crystal  functional  remark  result
Si/Si₀.₄₀₆₂₅Ge₀.₅₉₃₇₅ heterostructure, (110) orientation, at the in-plane lattice constant of Si  HSE06 + spin-orbit coupling  -  band offset CBM(Si₀.₄₀₆₂₅Ge₀.₅₉₃₇₅) − CBM(Si) 0.136 eV; band offset VBM(Si) − VBM(Si₀.₄₀₆₂₅Ge₀.₅₉₃₇₅) -0.643 eV; computed band gap Eg of Si 1.123 eV; computed band gap Eg of Si₀.₄₀₆₂₅Ge₀.₅₉₃₇₅ 0.616 eV
InSb/In₀.₈₁₂₅Al₀.₁₈₇₅Sb heterostructure, (001) orientation, at the in-plane lattice constant of InP₀.₁₈₇₅Sb₀.₈₁₂₅  HSE06 + spin-orbit coupling  -  band offset CBM(In₀.₈₁₂₅Al₀.₁₈₇₅Sb) − CBM(InSb) 0.210 eV; band offset VBM(InSb) − VBM(In₀.₈₁₂₅Al₀.₁₈₇₅Sb) 0.123 eV; computed band gap Eg of InSb 0.108 eV; computed band gap Eg of In₀.₈₁₂₅Al₀.₁₈₇₅Sb 0.441 eV
InAs₀.₅₆₂₅P₀.₄₃₇₅/AlAs₀.₃₇₅Sb₀.₆₂₅ heterostructure, (001) orientation, at the in-plane lattice constant of InAs₀.₅₆₂₅P₀.₄₃₇₅  HSE06 + spin-orbit coupling  -  band offset CBM(AlAs₀.₃₇₅Sb₀.₆₂₅) − CBM(InAs₀.₅₆₂₅P₀.₄₃₇₅) 0.943 eV; band offset VBM(InAs₀.₅₆₂₅P₀.₄₃₇₅) − VBM(AlAs₀.₃₇₅Sb₀.₆₂₅) -0.221 eV; computed band gap Eg of InAs₀.₅₆₂₅P₀.₄₃₇₅ 0.741 eV; computed band gap Eg of AlAs₀.₃₇₅Sb₀.₆₂₅ 1.463 eV
AlAs/In₀.₆₈₇₅Ga₀.₃₁₂₅P heterostructure, (001) orientation, at the in-plane lattice constant of GaAs  HSE06 + spin-orbit coupling  -  band offset CBM(In₀.₆₈₇₅Ga₀.₃₁₂₅P) − CBM(AlAs) -0.158 eV; band offset VBM(AlAs) − VBM(In₀.₆₈₇₅Ga₀.₃₁₂₅P) -0.143 eV; computed band gap Eg of AlAs 1.971 eV; computed band gap Eg of In₀.₆₈₇₅Ga₀.₃₁₂₅P 1.670 eV
BaZr₀.₇₅Ti₀.₂₅O₃/BaTiO₃ heterostructure, (001) orientation, at the in-plane lattice constant of PbSnO₃  a dielectric-dependent hybrid + spin-orbit coupling  this method failed a lab check: barrier for electrons  band offset CBM(BaTiO₃) − CBM(BaZr₀.₇₅Ti₀.₂₅O₃) -0.683 eV
YInO₃/Ba₀.₅Sr₀.₅Sn₀.₇₅Ge₀.₂₅O₃ heterostructure, (001) orientation, at the in-plane lattice constant of Ba₀.₅Sr₀.₅Sn₀.₇₅Ge₀.₂₅O₃  a dielectric-dependent hybrid + spin-orbit coupling  this method failed a lab check: barrier for electrons  band offset CBM(Ba₀.₅Sr₀.₅Sn₀.₇₅Ge₀.₂₅O₃) − CBM(YInO₃) -2.135 eV
In₀.₄₃₇₅Ga₀.₅₆₂₅P/Al₀.₉₃₇₅Ga₀.₀₆₂₅As heterostructure, (110) orientation, at the in-plane lattice constant of GaAs  HSE06 + spin-orbit coupling  -  band offset CBM(Al₀.₉₃₇₅Ga₀.₀₆₂₅As) − CBM(In₀.₄₃₇₅Ga₀.₅₆₂₅P) -0.025 eV; band offset VBM(In₀.₄₃₇₅Ga₀.₅₆₂₅P) − VBM(Al₀.₉₃₇₅Ga₀.₀₆₂₅As) 0.048 eV; computed band gap Eg of In₀.₄₃₇₅Ga₀.₅₆₂₅P 1.942 eV; computed band gap Eg of Al₀.₉₃₇₅Ga₀.₀₆₂₅As 1.964 eV
AgTa₀.₅Nb₀.₅O₃/LaAl₀.₇₅Y₀.₂₅O₃ heterostructure, (001) orientation, at the in-plane lattice constant of LaAl₀.₇₅Y₀.₂₅O₃  a dielectric-dependent hybrid + spin-orbit coupling  this method failed a lab check: barrier for electrons  band offset CBM(LaAl₀.₇₅Y₀.₂₅O₃) − CBM(AgTa₀.₅Nb₀.₅O₃) 2.972 eV
In0.0625Ga0.9375Sb/In0.0625Al0.1875Ga0.75Sb on InAs(001)  HSE06 + spin-orbit coupling  -  band offset CBM(In₀.₀₆₂₅Al₀.₁₈₇₅Ga₀.₇₅Sb) − CBM(In₀.₀₆₂₅Ga₀.₉₃₇₅Sb) 0.179 eV; band offset VBM(In₀.₀₆₂₅Ga₀.₉₃₇₅Sb) − VBM(In₀.₀₆₂₅Al₀.₁₈₇₅Ga₀.₇₅Sb) 0.0780 eV; computed band gap Eg of In₀.₀₆₂₅Ga₀.₉₃₇₅Sb 0.516 eV; computed band gap Eg of In₀.₀₆₂₅Al₀.₁₈₇₅Ga₀.₇₅Sb 0.774 eV
NaTaO₃/KTaO₃ heterostructure, (001) orientation, at the in-plane lattice constant of CaSnO₃  a dielectric-dependent hybrid + spin-orbit coupling  this method failed a lab check: barrier for electrons  band offset CBM(KTaO₃) − CBM(NaTaO₃) -0.408 eV
β-In₀.₂₅Ga₁.₇₅O₃/β-Al₀.₂₅In₀.₅Ga₁.₂₅O₃ heterostructure, (010) orientation, at the in-plane lattice constant of β-Ga₂O₃  a dielectric-dependent hybrid + spin-orbit coupling  -  band offset CBM(β-Al₀.₂₅In₀.₅Ga₁.₂₅O₃) − CBM(β-In₀.₂₅Ga₁.₇₅O₃) -0.094 eV; computed band gap Eg of β-In₀.₂₅Ga₁.₇₅O₃ 4.846 eV; computed band gap Eg of β-Al₀.₂₅In₀.₅Ga₁.₂₅O₃ 4.582 eV
MgS₀.₁₈₇₅Se₀.₈₁₂₅/Cd₀.₅₆₂₅Mg₀.₄₃₇₅S₀.₉₃₇₅Te₀.₀₆₂₅ heterostructure, (001) orientation, at the in-plane lattice constant of InP  HSE06 + spin-orbit coupling  -  band offset CBM(Cd₀.₅₆₂₅Mg₀.₄₃₇₅S₀.₉₃₇₅Te₀.₀₆₂₅) − CBM(MgS₀.₁₈₇₅Se₀.₈₁₂₅) -0.774 eV; band offset VBM(MgS₀.₁₈₇₅Se₀.₈₁₂₅) − VBM(Cd₀.₅₆₂₅Mg₀.₄₃₇₅S₀.₉₃₇₅Te₀.₀₆₂₅) -0.309 eV; computed band gap Eg of MgS₀.₁₈₇₅Se₀.₈₁₂₅ 3.606 eV; computed band gap Eg of Cd₀.₅₆₂₅Mg₀.₄₃₇₅S₀.₉₃₇₅Te₀.₀₆₂₅ 2.523 eV
β-Al₁.₅Ga₀.₅O₃/β-Al₀.₅Ga₁.₅O₃ heterostructure, (010) orientation, at the in-plane lattice constant of β-Al₁.₅Ga₀.₅O₃  a dielectric-dependent hybrid + spin-orbit coupling  -  band offset CBM(β-Al₀.₅Ga₁.₅O₃) − CBM(β-Al₁.₅Ga₀.₅O₃) -1.09 eV; computed band gap Eg of β-Al₁.₅Ga₀.₅O₃ 7.06 eV; computed band gap Eg of β-Al₀.₅Ga₁.₅O₃ 5.74 eV